YMg2Pd9 (space group P4/mmm) | r²SCAN | interband imaginary permittivity ε″ at 3 eV 12 | interband imaginary permittivity ε″ at 5 eV 6.8
YFeRu (space group Imma) | r²SCAN | interband imaginary permittivity ε″ at 0.5 eV 61 | interband imaginary permittivity ε″ at 0.75 eV 45 | interband imaginary permittivity ε″ at 1 eV 44 | interband imaginary permittivity ε″ at 1.25 eV 41 | interband imaginary permittivity ε″ at 1.5 eV 34 | interband imaginary permittivity ε″ at 2 eV 24
LaNiRuB₂ (space group I4̄m2) | r²SCAN | interband imaginary permittivity ε″ at 3 eV 13 | interband imaginary permittivity ε″ at 5 eV 7.6
Sr₂IrAl (space group R3m) | r2SCAN+rVV10 | interband imaginary permittivity ε″ at 0.5 eV 70 | interband imaginary permittivity ε″ at 0.75 eV 36 | interband imaginary permittivity ε″ at 1 eV 13 | interband imaginary permittivity ε″ at 1.25 eV 8.4 | interband imaginary permittivity ε″ at 1.5 eV 6.3 | interband imaginary permittivity ε″ at 2 eV 12
TbPo (space group Fm-3m) | r2SCAN+rVV10 | interband imaginary permittivity ε″ at 0.5 eV 9.4 | interband imaginary permittivity ε″ at 0.75 eV 5.2 | interband imaginary permittivity ε″ at 1 eV 4.3 | interband imaginary permittivity ε″ at 1.25 eV 3.7 | interband imaginary permittivity ε″ at 1.5 eV 3.6 | interband imaginary permittivity ε″ at 2 eV 3.4
ordered Ba₀.₅Sr₀.₅In₂ (space group Imm2) | r²SCAN | interband imaginary permittivity ε″ at 0.5 eV 28 | interband imaginary permittivity ε″ at 0.75 eV 28 | interband imaginary permittivity ε″ at 1 eV 24 | interband imaginary permittivity ε″ at 1.25 eV 27 | interband imaginary permittivity ε″ at 1.5 eV 27 | interband imaginary permittivity ε″ at 2 eV 36
BaSn₂As₂ (space group R3̄m) | r2SCAN+rVV10 | interband imaginary permittivity ε″ at 3 eV 26 | interband imaginary permittivity ε″ at 5 eV 5.7
SrIrPdSi₂ (space group I4̄m2) | r²SCAN | interband imaginary permittivity ε″ at 0.5 eV 51 | interband imaginary permittivity ε″ at 0.75 eV 38 | interband imaginary permittivity ε″ at 1 eV 31 | interband imaginary permittivity ε″ at 1.25 eV 18 | interband imaginary permittivity ε″ at 1.5 eV 16 | interband imaginary permittivity ε″ at 2 eV 11
Hf3Re2Tl (space group P4/mmm) | r²SCAN | interband imaginary permittivity ε″ at 3 eV 26 | interband imaginary permittivity ε″ at 5 eV 14
GeP₃ (space group R3̄m) | r²SCAN | interband imaginary permittivity ε″ at 3 eV 19 | interband imaginary permittivity ε″ at 5 eV 14
Sr₂CaGeO (space group P4/mmm) | r²SCAN | interband imaginary permittivity ε″ at 3 eV 11 | interband imaginary permittivity ε″ at 5 eV 3.5
ordered Ba₀.₅Sr₀.₅Ag₂ (space group Immm) | r²SCAN | interband imaginary permittivity ε″ at 3 eV 5.6 | interband imaginary permittivity ε″ at 5 eV 3.4
PtZr₆Br₁₅ (space group Im3̄m) | r2SCAN+rVV10 | interband imaginary permittivity ε″ at 0.5 eV 2.2 | interband imaginary permittivity ε″ at 0.75 eV 0.38 | interband imaginary permittivity ε″ at 1 eV 0.02 | interband imaginary permittivity ε″ at 1.25 eV 0.11 | interband imaginary permittivity ε″ at 1.5 eV 2.2 | interband imaginary permittivity ε″ at 2 eV 3.8
Pd₅AlI₂ (space group I4/mmm) | r2SCAN+rVV10 | interband imaginary permittivity ε″ at 3 eV 9.5 | interband imaginary permittivity ε″ at 5 eV 5.5
Sc8Ru2Pt (space group Imm2) | r²SCAN | interband imaginary permittivity ε″ at 3 eV 17 | interband imaginary permittivity ε″ at 5 eV 8.2
Au₃GaSb (space group P2₁/m) | r²SCAN | interband imaginary permittivity ε″ at 3 eV 9.5 | interband imaginary permittivity ε″ at 5 eV 5.5